Simulation summary

FeNiO$_{3}$ (space group #146) by r2SCAN → magnetic transition temperature (MFA) 613 K, Curie–Weiss θ -472 K, magnon energy bandwidth 213 meV, exchange stiffness constant 10 pJ/m
krausite (KFe(SO$_{4}$)$_{2}$·H$_{2}$O) by r²SCAN+U → magnetic transition temperature (MFA) 30 K, Curie–Weiss θ -39 K
ZnVSi2O6 (space group C2/c) by r²SCAN+U → magnetic transition temperature (MFA) 196 K, Curie–Weiss θ -196 K, magnon energy bandwidth 34 meV, maximum magnon velocity v$_{max}$ 14 km/s, velocity of the slowest spin waves 2.1 km/s
Cu9O2(PO4)4(OH)2 (space group P-1) by r²SCAN+U → magnetic transition temperature (MFA) 74 K, Curie–Weiss θ -55 K, magnon energy bandwidth 43 meV
RhCaSbO$_{6}$ (space group #163) by r2SCAN → magnetic transition temperature (MFA) 301 K, Curie–Weiss θ 301 K
Zn$_{2}$Co$_{3}$Ti$_{2}$ (space group #166) by r2SCAN → magnetic transition temperature (MFA) 230 K
Bi$_{5}$SnY$_{8}$ (space group #82) by r2SCAN → magnetic transition temperature (MFA) 665 K, Curie–Weiss θ 665 K, magnon energy bandwidth 869 meV
V4Ru5Pd (space group P4/mmm) by r2SCAN → magnetic transition temperature (MFA) 170 K, Curie–Weiss θ 170 K, magnon energy bandwidth 322 meV
Ir$_{4}$Ni (space group #166) by r2SCAN → magnetic transition temperature (MFA) 238 K, Curie–Weiss θ 238 K, magnon energy bandwidth 256 meV
BaGdAuSe3 (space group Cmcm) by r²SCAN+rVV10 → magnetic transition temperature (MFA) 2.0 K, Curie–Weiss θ -2.3 K
VInSe$_{3}$ (space group #11) by r2SCAN → magnetic transition temperature (MFA) 1220 K, Curie–Weiss θ 1220 K, magnon energy bandwidth 508 meV
VRbBr$_{3}$ (space group #165) by r²SCAN+U+rVV10 → magnetic transition temperature (MFA) 384 K, Curie–Weiss θ -402 K
MnLi$_{2}$Cl$_{5}$ (space group #8) by r²SCAN+U → magnetic transition temperature (MFA) 36 K, Curie–Weiss θ -33 K